Calculations on the (210) surface of ZrGe (Pnma) (ending in Ge over Zr) with r²SCAN yield a tensile surface stress averaged over directions of 2.2 N/m.

Calculations on the (010) surface of Sr3Si2As4 (C2/c) (ending in Sr over SrAs2) with r2SCAN+rVV10 yield a tensile surface stress averaged over directions of 0.6 N/m.

With r²SCAN, we obtain for a (010) slab of Y2Ge3 (yttrium germanide) (Immm) (Ge termination above Y2Ge) a tensile surface stress averaged over directions of 1.5 N/m.

Calculations on a (100) slab of CaLaMgZn intermetallic (P4mm) (half a plane of MgZn termination above CaLa) with r²SCAN yield a tensile surface stress averaged over directions of 0.7 N/m.

With r²SCAN, we obtain for a (0001) slab of LaCrGe3 (lanthanum chromium germanide) (P6_3/mmc) (half a plane of Cr termination above LaGe3 and Cr) a tensile surface stress averaged over directions of -0.3 N/m.

With r2SCAN+rVV10, we obtain for the (110) surface of Sn2SiS4 (P21/c) (ending in Sn over S) a tensile surface stress averaged over directions of 0.1 N/m.

Calculations on a (100) slab of TbCo4B4 (terbium cobalt boride) (P4_2/nmc) (B termination above half a plane of Co and TbCo2B2) with r²SCAN yield a tensile surface stress averaged over directions of 1.0 N/m.

With r²SCAN, we obtain for a (010) slab of Ba3Pd3In intermetallic (Cmcm) (2 Ba termination above Pd) a tensile surface stress averaged over directions of 0.9 N/m.